## SrCu2AsSb in P4/nmm, Bi-on-Sb substitution (Bi_Sb), site fraction 1/8
TASK results
density of states within about 0.4 eV of the Fermi level: 0.328 states/eV per atom

## Sr2Pt3Ga4Sn in P-4m2, Ca-on-Sr substitution (Ca_Sr), site fraction 1/8
HSE06 hybrid DFT results
density of states within about 0.4 eV of the Fermi level: 0.387 states/eV per atom

## Co8Rh3 in C2/m
BEEF-vdW results
density of states within about 0.4 eV of the Fermi level: 1.299 states/eV per atom
spin polarisation near the Fermi level: -40.55 %
largest spin moment on one atom: 1.759 μB

## SrMgCdSn2 in F222
DFT-LDA results
density of states within about 0.4 eV of the Fermi level: 0.382 states/eV per atom

## Ni5Cu7 in P3m1, biaxially strained by -2.4% in the (0001) plane
DFT (PBEsol) results
density of states within about 0.4 eV of the Fermi level: 0.914 states/eV per atom
spin polarisation near the Fermi level: -30.42 %
largest spin moment on one atom: 0.418 μB
energy relative to the unstrained cell: 17.32 meV/atom
mean in-plane stress, positive in tension: -10.88 GPa

## VCrNi8 in P4/m
HSE06 hybrid DFT results
density of states within about 0.4 eV of the Fermi level: 0.654 states/eV per atom
shear modulus (Hill average): 86.81 GPa
Young's modulus (Hill average): 231.8 GPa
highest zone-centre vibration of the computed cell: 281.7 cm⁻¹
energy of mixing from VNi4 and CrNi4 in the I4/m structure: -5.443 meV/atom
Poisson's ratio (Hill average): 0.335

## Ba3Bi2O7 in I4/mmm, +2% biaxial strain in the (001) plane
DFT (PBEsol) results
density of states within about 0.4 eV of the Fermi level: 0.150 states/eV per atom
energy relative to the unstrained cell: 7.783 meV/atom
mean in-plane stress, positive in tension: 3.598 GPa

## A15 Ta3Au in Pm-3n, Zn substituting for Au, 1 in 8
r2SCAN+rVV10 results
density of states within about 0.4 eV of the Fermi level: 0.985 states/eV per atom

## Ba2MnO4 in I4/mmm
HSE06 hybrid DFT results
remark: not the ground state
density of states within about 0.4 eV of the Fermi level: 0.082 states/eV per atom
spin polarisation near the Fermi level: -6.99 %
largest spin moment on one atom: 2.741 μB

## fluorite-type PtAl2
SCAN results
density of states within about 0.4 eV of the Fermi level: 0.373 states/eV per atom

## WHfMo2S8 in P-6m2, on the lattice of WTiMo2S8
rVV10 results
density of states within about 0.4 eV of the Fermi level: 0.116 states/eV per atom

## Mn2IrCo2PdAl2 in Imma
DFT (PBEsol) results
density of states within about 0.4 eV of the Fermi level: 0.451 states/eV per atom
spin polarisation near the Fermi level: 40.92 %
largest spin moment on one atom: 3.240 μB
energy relative to the P-4m2 order: 34.34 meV/atom

## Ti3Ge in Cmcm
BEEF-vdW results
density of states within about 0.4 eV of the Fermi level: 1.129 states/eV per atom

## Sc3HfAg4 in P4/mmm
AM05 results
density of states within about 0.4 eV of the Fermi level: 1.100 states/eV per atom

## Ti4SnTe8 in I-4m2
TM results
density of states within about 0.4 eV of the Fermi level: 0.627 states/eV per atom
spin polarisation near the Fermi level: 57.80 %
largest spin moment on one atom: 0.704 μB

## BaPd2Al in R-3m, neutral Pd-on-Al antisite defect (Pd_Al), 52-atom supercell
r2SCAN+rVV10 results
density of states within about 0.4 eV of the Fermi level: 0.428 states/eV per atom